Simulation summary

PAsO4 in Pnma, #62, -2.4% (001) biaxial strain, out-of-plane dimension fixed by HSE06@PBE => computed band gap Eg 6.26 eV
KMn2HS2 in P4/mmm, #123 by the learned potential PET-OMATPES, at its own relaxed structure and not DFT's => MLIP-optimized volume 18.68 Å^3/atom, ΔEf (MLIP-only relaxation) -0.900 eV atom⁻¹, distance to the convex hull for the structure optimised solely with a machine-learnt potential 78 meV/atom
orthorhombic MgGeN2 in Pna2_1, #33 by DD-r2SCANH with spin-orbit coupling => bandgap difference (lowest direct − fundamental, DD-r2SCANH) 0.00 eV
Zn4Te3Se in P-43m, #215 by PBEsol => directionally averaged hole effective mass (harmonic mean) 0.182 m_0, G_VRH 24.63 GPa, aggregate Young's modulus Y (VRH) 64.00 GPa, ω_max(Γ) of the simulation cell 190.3 1/cm, E_mix (ref. ZnSe and ZnTe, both F-43m) 16.27 meV/atom, Hill-averaged Poisson ratio 0.299